Simulation summary

Mn4FeRu3Ni4Sn4 (No. 215) | PBEsol | electronic DOS in a window of about ±0.4 eV centered on the Fermi energy 0.676 states/eV per atom | spin polarisation near the Fermi level -2.77 % | maximum spin magnetic moment on a single atom 3.434 Bohr magnetons
CaMg2Ir (No. 63) | WC | electronic DOS in a window of about ±0.4 eV centered on the Fermi energy 0.435 states/eV per atom
NbHfPt2Te8 (C2/m) | r²SCAN+SOC | electronic DOS in a window of about ±0.4 eV centered on the Fermi energy 0.426 states/eV per atom
Pd3Au4Cu (No. 12) | r²SCAN+SOC (remark: doubtful: the average over energy may be far from the value at the Fermi level itself, and can even change the other way) | electronic DOS in a window of about ±0.4 eV centered on the Fermi energy 0.473 states/eV per atom
NbRh (P4/mmm), W substituting for Nb, 25% W | PBEsol+SOC | electronic DOS in a window of about ±0.4 eV centered on the Fermi energy 0.804 states/eV per atom
TiTa (P4/mmm) | r2SCAN | electronic DOS in a window of about ±0.4 eV centered on the Fermi energy 1.610 states/eV per atom
LaCr2Ge2C (P4/mmm) | LDA | electronic DOS in a window of about ±0.4 eV centered on the Fermi energy 0.645 states/eV per atom | spin polarisation near the Fermi level 6.24 % | maximum spin magnetic moment on a single atom 1.687 Bohr magnetons
Hf2Zr2NbS10 (No. 156), external pressure of 1 GPa | HSE06+D3(BJ) | electronic DOS in a window of about ±0.4 eV centered on the Fermi energy 0.132 states/eV per atom
Cr2ZrTiN4 (No. 12), magnetic configuration: parallel | r²SCAN-L | electronic DOS in a window of about ±0.4 eV centered on the Fermi energy 0.247 states/eV per atom | spin polarisation near the Fermi level -73.07 % | maximum spin magnetic moment on a single atom 2.327 Bohr magnetons
Ta4WSe10 (No. 8) | LDA | electronic DOS in a window of about ±0.4 eV centered on the Fermi energy 0.480 states/eV per atom
NbWCo4 (No. 164) | PBEsol | electronic DOS in a window of about ±0.4 eV centered on the Fermi energy 1.486 states/eV per atom
Sc8C3NS3 (No. 166) | PBEsol (remark: doubtful: the average over energy may be far from the value at the Fermi level itself, and can even change the other way) | electronic DOS in a window of about ±0.4 eV centered on the Fermi energy 0.347 states/eV per atom
Pd3CuAgSb (Pmma), 2 + 2 superlattice | PBEsol | electronic DOS in a window of about ±0.4 eV centered on the Fermi energy 0.404 states/eV per atom | G_H 45.66 GPa | E_Hill 124.9 GPa | isotropic Poisson ratio (VRH) 0.368 | longitudinal sound velocity v_l (polycrystalline) 4.456 km s⁻¹ | polycrystalline transverse sound velocity 2.036 km s⁻¹
CoAg2Al2 (No. 160), ferromagnetic | PBEsol | electronic DOS in a window of about ±0.4 eV centered on the Fermi energy 0.615 states/eV per atom | spin polarisation near the Fermi level -31.36 % | maximum spin magnetic moment on a single atom 0.970 Bohr magnetons
Ru2O5 (No. 15), N-on-O substitution (site 3 of 3), substituted fraction x = 1/20 | LDA | electronic DOS in a window of about ±0.4 eV centered on the Fermi energy 0.609 states/eV per atom
Sr2AgHgBi2 (No. 156), biaxially strained by -1.5% in the (0001) plane | r²SCAN+rVV10+SOC | electronic DOS in a window of about ±0.4 eV centered on the Fermi energy 0.227 states/eV per atom